{"compound": "Ti3AuO", "space_group": "Pm-3m", "method": "r²SCAN", "unit-cell volume (Z = 1) [Å³]": 69.70}